DFT results

HgGa4Sb4Te [R3m] by a search for surface states (r2SCAN) (remark: may differ on a face or cut of like energy; a narrow gap among heavy atoms, without spin-orbit coupling) => computed extent of unoccupied surface states into the band gap 0.00 eV, computed energy by which filled surface states extend into the bandgap 0.00 eV, computed combined extension of occupied and unoccupied surface states into the gap 0.00 eV